Computed values

Q: What does r2SCAN+rVV10 give for MoPtSe6Sn [Cm]?
A: The mean bond length at the Sn site for 6-fold coordination is 2.754 angstrom and the mean bond length at the Mo site for 6-fold coordination is 2.564 angstrom.